Compound & System & Method & Remark & Activation energy for migration along [0 0 1] [eV] \\
\hline
Si2N2O & P migration by the interstitial mechanism, orthorhombic, charge -1 & RPA+ on r2SCAN's orbitals & this method missed its lab check & 1.28 \\